DFT (r2SCAN) gives SmAuAl [No. 62] a resistivity at 300 K (a) of 83 μΩ cm, a resistivity at 300 K (b) of 38 μΩ cm and a resistivity at 300 K (c) of 74 μΩ cm. PET-OMat-S+D3(BJ) (machine-learned potential) gives HgZn3S3Se [R3m] a lowest optical phonon at the zone centre (negative if imaginary) of 42.26 cm⁻¹, a mean lattice thermal conductivity at 300 K of 3.440 W/(m K), a lattice thermal conductivity across the c axis at 300 K of 3.383 W/(m K), a lattice thermal conductivity along the c axis at 300 K of 3.555 W/(m K) and a mean lattice thermal conductivity at 300 K with a single isotope of each element of 3.545 W/(m K). hybrid DFT (HSE06) gives the (10-10) surface plane of SrIrTeO6 [No. 149] (outermost layer SrO2, subsurface Ir, from the bulk band edges) a surface ionization energy of 4.6 eV. DFT (r2SCAN) gives Ca8Y7Bi8ZrSe32 [No. 12] a shear modulus of 28 GPa and a Young's modulus of 69 GPa. r2SCAN+rVV10 predicts that Rb2NaZnBi2 [No. 72] has a magnetisation of 0.038 T and a spin polarisation at Fermi level of -26 %. DFT (r2SCAN) predicts that La2RhGa2 [No. 12] has an interband ε2 (0.5 eV) of 56, an interband ε2 (0.75 eV) of 47, an interband ε2 (1 eV) of 40, an interband ε2 (1.25 eV) of 29, an interband ε2 (1.5 eV) of 24 and an interband ε2 (2 eV) of 21. DFT (r2SCAN) predicts that Sc3CrGa3Ge2 [No. 189] has a mean Bader charge (Sc) of 1.49 e, a mean Bader charge (Cr) of -0.04 e, a mean Bader charge (Ga) of -0.48 e and a mean Bader charge (Ge) of -1.50 e. DFT (r2SCAN) gives CuAgZnGa [No. 99] a permittivity at 633 nm (ε1) of -22 and a permittivity at 633 nm (ε2) of 25. r2SCAN, at 300 K with vibrations predicts that Sc3Ni5Cu7Cd3 [P3m1] has a volume at 300 K with vibrations by r2SCAN of 13.99 Å³ per atom. DFT (r2SCAN) predicts that Mg2GeS4 [No. 62] has a mean phonon frequency (Mg) of 221 cm-1, a mean phonon frequency (Ge) of 215 cm-1 and a mean phonon frequency (S) of 249 cm-1. PET-OMat-S (machine-learned potential) gives ScHf5N4 [No. 12] an energy of formation of -1.5 eV per atom. r2SCAN+rVV10 with HSE06 band edges predicts that a Ba-on-Th antisite defect in BaBr$_{6}$Th [Pmma, #51] (at the defect's most favorable μ limit) (remark: further charges may be stable) has a formation energy with Fermi level in mid gap of 0.79 eV. DFT (r2SCAN) gives Pd5PtAu2 [No. 55] a states at the Fermi level of 1.14 per eV per atom. DFT (r2SCAN) predicts that Ti2VPd [No. 123] has an energy of formation of -0.3 eV per atom. r2SCAN+rVV10 gives orthorhombic ZnSiN2(010)/pyrochlore Ca2Ta2O7(100) a shortest distance across of 1.68 Å and an interface dipole of 0.13 eV. DFT (r2SCAN) predicts that BaY2MgO5 [No. 71] (at 300 K) has a frequency below which heat is carried in 100 nm grains (50%) of 118 cm-1 and a frequency below which heat is carried in 100 nm grains (90%) of 460 cm-1. rev-vdW-DF2 gives rubidium metaborate (RbBO2) [No. 167] an energy of formation of -2.4 eV per atom. When it is measured, the formation enthalpy is -971 kJ/mol (298 K). r2SCAN+rVV10 predicts that MgSb4Se7 [No. 164] has an electron density of states mass of 0.22 m_e, an effective density of conduction states at 300 K of 2.6e+18 per cm³, a distance to the next conduction band of 0.18 eV, a hole mass of 0.36 m_e, a hole density of states mass of 0.34 m_e and an effective density of valence states at 300 K of 5.1e+18 per cm³. r2SCAN+rVV10 predicts that amorphous Ti57Nb43 oxide (remark: a learned potential made the glass; this method failed its lab check; its conductivities tend to be low) has a Allen-Feldman thermal conductivity (100 K) of 0.465 W/(m K), a Allen-Feldman thermal conductivity (150 K) of 0.656 W/(m K), a Allen-Feldman thermal conductivity (200 K) of 0.792 W/(m K), a Allen-Feldman thermal conductivity (250 K) of 0.890 W/(m K), a Allen-Feldman thermal conductivity (400 K) of 1.05 W/(m K) and a Allen-Feldman thermal conductivity (500 K) of 1.10 W/(m K). DFT (r2SCAN) predicts that Y5ScPd6 [No. 71] has a unscreened plasma energy of free electrons of 5.89 eV, a least unscreened plasma energy over polarisations of 5.55 eV, a lowest plasmon of 11.13 eV, a plasmonic quality −ε1/ε2 at 633 nm of 0.80, a sunlight absorbed by an opaque piece of 39 % and a daylight through a 10 nm film of 50 %. r2SCAN+rVV10 predicts that Ca6As2PS [P21/c] has a field gradient Vzz (As) of -5.14 ×10²¹ V/m², a field gradient's asymmetry (As) of 0.76, a quadrupole coupling size (As) of 38.7 MHz, a highest NQR line (As) of 21.1 MHz, a field gradient Vzz (P) of 2.72 ×10²¹ V/m² and a field gradient's asymmetry (P) of 0.94. hybrid DFT (HSE06) predicts that RbLiPtCl6 [No. 149] has a computed least direct gap of 3.51 eV, a computed band gap with spin-orbit coupling of 3.40 eV and a computed least direct gap with spin-orbit coupling of 3.40 eV. r2SCAN+rVV10 predicts that La3ZnO [Imma] has a highest mode slope of 10.2 cm-1/GPa, a highest mode Gruneisen parameter of 2.01, a least Gruneisen parameter of modes from 50 cm-1 of -0.4 and a bulk modulus of 68 GPa. DFT (r2SCAN) gives ScTiCuGa [No. 216] a permittivity at 633 nm (ε1) of 0.38 and a permittivity at 633 nm (ε2) of 12. DFT (r2SCAN) gives lithium ruthenate (Li2RuO3) [No. 12] an elastic constant (C44) of 65.3 GPa, an elastic constant (C55) of 55.9 GPa, an elastic constant (C66) of 100 GPa, an elastic constant (C15) of 23.4 GPa, an elastic constant (C25) of -3.8 GPa and an elastic constant (C35) of 16.1 GPa. DFT (r2SCAN) gives Cd3HgSeTe3 [No. 156] a hole mass (harmonic mean over directions) of 0.134 m_e, a shear modulus (Hill average) of 13.95 GPa, a Young's modulus (Hill average) of 37.73 GPa, an elastic constant C11 of 62.39 GPa and an elastic constant C12 of 35.70 GPa. hybrid DFT (HSE06) predicts that LiCeIrH6 [No. 216] has a computed band gap of 0.0 eV. DFT (r2SCAN) gives LiGeBO4 [No. 82] (at 600 K) a lattice thermal conductivity (a) of 9.3 W/(m K), a lattice thermal conductivity (b) of 9.3 W/(m K) and a lattice thermal conductivity (c) of 9.2 W/(m K). DFT (r2SCAN) gives AgInSiS4 [No. 82] a largest longitudinal e of 0.27 C/m², a largest longitudinal d of 7.2 pC/N, a largest shear d of 18.7 pC/N, a size of hydrostatic d of 0.0 pC/N, a largest longitudinal g of 89.0 mV m/N and a largest thickness coupling k2 of 1.5 %. LMBJ predicts that BaLa2TiO6 [R3] has a hole mass (harmonic mean over directions) of 1.954 m_e. DFT (r2SCAN) gives LiPbSbS3 [P21/m] a hole mass (at 7° from a) of 0.37 m_e, a hole mass (along b) of 0.47 m_e and a hole mass (at 7° from the normal to the ab plane) of 1.5 m_e. DFT (r2SCAN) predicts that PdCrTe3 [No. 148] has a sizes of spin moments (with spin-orbit coupling, Cr) of 3.20 μB.